Simulation summary

Y<sub>4</sub>P<sub>2</sub>Te<sub>3</sub> (space group P-6m2, #187) / PBE / unit-cell volume 275.4 Å³ / number of atoms in the cell 9 / volume per atom 30.60 Å³
LaPtGe (space group P63/mmc) / PBEsol / unit-cell volume 133.3 Å³ / number of atoms in the cell 6
BaPbZrNbO6 (space group P4mm) / SevenNet-0 (machine-learned potential) / unit-cell volume 147.3 Å³ / number of formula units Z 1 / volume per atom 14.73 Å³
Mn<sub>2</sub>Ge<sub>2</sub>O<sub>7</sub> (space group C2/m, #12) / PBE+U / unit-cell volume (Z = 2) 278.1 Å³
hexagonal WC (space group P-6m2) / r2SCAN / unit-cell volume 20.83 Å³ / number of atoms in the cell 2
lanthanum tin carbide (La<sub>4</sub>Sn<sub>2</sub>C) (space group I4/mmm, #139) / r2SCAN / unit-cell volume 444.1 Å³ / number of atoms in the cell 14
lutetium gallium fluoride (LuGaF<sub>6</sub>) (space group Fm-3m, #225) / r2SCAN0 / unit-cell volume 510.4 Å³ / number of formula units Z 4 / volume per atom 15.95 Å³
thallium niobium tungsten oxide (TlNbWO<sub>6</sub>) (space group Ima2, #46) / HSE06 / unit-cell volume 562.0 Å³ / number of atoms in the cell 36
HfTiO4 (space group P2/c) / SevenNet-0 (machine-learned potential) / unit-cell volume 155.9 Å³ / number of atoms in the cell 12
HfPtGe (space group Pnma) / PBEsol / unit-cell volume 198.2 Å³ / number of formula units Z 4 / volume per atom 16.52 Å³
zirconium tungsten nitride (Zr<sub>3</sub>W<sub>2</sub>N<sub>3</sub>) (space group P4/nmm, #129) / r2SCAN / unit-cell volume 209.6 Å³ / number of atoms in the cell 16
rock-salt LaSe (space group Fm-3m) / r2SCAN / unit-cell volume (Z = 4) 227.3 Å³
ε-cobalt monosilicide / LAK / unit-cell volume (Z = 4) 87.04 Å³
Ba3Pd7B2 (space group R-3m) / r2SCAN / unit-cell volume (hexagonal axes, Z = 3) 674.6 Å³
NaSbO2 (space group C2/c) / HSE06 / unit-cell volume 262.6 Å³ / number of atoms in the cell 16 / volume per atom 16.41 Å³
InI (space group Cmcm) / LDA / unit-cell volume 268.9 Å³ / number of atoms in the cell 8 / volume per atom 33.61 Å³
ScWB4 (space group Immm) / r2SCAN / unit-cell volume (Z = 2) 108.6 Å³ / volume per atom 9.050 Å³
mercury bismuth titanium oxide (HgBi<sub>2</sub>TiO<sub>6</sub>) (space group P4mm, #99) / PET-OMat-S+D3(BJ) (machine-learned potential) / unit-cell volume (10 atoms) 152.5 Å³ / volume per atom 15.25 Å³
silver thallium telluride (AgTlTe) (space group Pnma, #62) / PBEsol / unit-cell volume (12 atoms) 321.8 Å³
zinc telluride (space group C2/m, #12) / PET-OMat-S+D3(BJ) (machine-learned potential) / unit-cell volume (8 atoms) 216.0 Å³
RaP2O6 (space group P-31m) / r2SCAN / unit-cell volume (9 atoms) 109.8 Å³ / volume per atom 12.20 Å³
copper nickel oxide (Cu<sub>5</sub>Ni<sub>2</sub>O<sub>8</sub>) (space group Immm, #71) / r2SCAN / unit-cell volume (30 atoms) 354.3 Å³
AlInGa2P3As (space group Cm) / MACE-MPA-0 (machine-learned potential) / unit-cell volume 365.8 Å³ / number of formula units Z 2
cadmium mercury sulfide (CdHgS<sub>2</sub>) (space group P3m1, #156) / Stillinger-Weber (force field) / unit-cell volume 99.96 Å³ / number of formula units Z 1 / volume per atom 24.99 Å³
HfZr3Ni4Ga2Sb2 (space group C2) / PBEsol / unit-cell volume 421.4 Å³ / number of formula units Z 2 / volume per atom 17.56 Å³
W (space group Im-3m) / LDA / unit-cell volume (2 atoms) 30.69 Å³
Nb-Co-Mo compound NbCoMo<sub>4</sub> (space group Cmmm, #65) / SevenNet-l3i5 (machine-learned potential) / unit-cell volume 187.6 Å³ / number of atoms in the cell 12 / volume per atom 15.63 Å³
Hg-Zn compound HgZn<sub>5</sub> (space group P-62m, #189) / PBEsol / unit-cell volume (Z = 1) 93.37 Å³
Na<sub>3</sub>Ba<sub>3</sub>Sb<sub>2</sub>Bi (space group P-62m, #189) / HSE06 / unit-cell volume 322.7 Å³ / number of formula units Z 1
Ca2AlSnSi2O9F (space group P1) / r2SCAN / unit-cell volume 184.8 Å³ / number of atoms in the cell 16
Al3BiO6 (space group R3) / SevenNet-0 (machine-learned potential) / unit-cell volume (hexagonal axes) 305.1 Å³ / number of formula units Z 3
barium lead magnesium fluoride (BaPbMgF<sub>6</sub>) (space group Cmcm, #63) / r2SCAN / unit-cell volume 508.8 Å³ / number of atoms in the cell 36 / volume per atom 14.13 Å³